Calculations on the (110) facet of CaCuBi (space group F-43m) (9.3 Å thick layer) with SOGGA (remark: doubtful: it includes the strain energy of another functional's geometry) yield a surface energy per unit area of 0.86 J m-2. Calculations on the (24-1) facet of Ba15PbO4F24 (space group Cm) with r2SCAN meta-GGA yield a surface energy per unit area of 0.36 J m-2. Calculations on the (10-10) facet of Hf3Au2CuAl3 (space group P-62m) (17.5 Å thick layer) with r2SCAN meta-GGA yield a surface energy per unit area of 1.99 J m-2. With DFT (PBEsol), we obtain for the (110) facet of ZrAg6Al2 (space group I4/mmm) a surface energy per unit area of 1.24 J m-2. With r2SCAN meta-GGA, we obtain for the (111) facet of TiSi31C32 (space group P-43m) (remark: may be polar) a surface energy per unit area of 3.89 J m-2. With DFT (PBEsol), we obtain for the (101) facet of Ca3IrZn2 (space group Pnma) a surface energy per unit area of 0.54 J m-2. With r2SCAN meta-GGA, we obtain for the (100) facet of Nb3O4N2 (space group P42/n) a surface energy per unit area of 0.66 J m-2. With r2SCAN+rVV10, we obtain for the (11-20) facet of PbSnP4N8 (space group R3m) a surface energy per unit area of 1.56 J m-2. With DFT (PBEsol), we obtain for the (0001) facet of Zr2PbC MAX phase a surface energy per unit area of 1.62 J m-2. Calculations on the (10-10) facet of Li2NiN (space group P-3m1) with r2SCAN meta-GGA yield a surface energy per unit area of 0.50 J m-2. Calculations on the (201) facet of Ag4Te5S (space group Pmmn) with r2SCAN meta-GGA yield a surface energy per unit area of 0.22 J m-2. With r2SCAN meta-GGA, we obtain for the (0001) surface of Ti4Ag4SiC2 (space group P63/mmc) a surface energy per unit area of 0.82 J m-2.